Calculated properties

We ran r2SCAN, with HSE06's ε∞ on NiTi2O5 in C2/c and found that its highest optical phonon frequency for q → 0 including the nonanalytic term is 897 1/cm and its static birefringence is 2.20.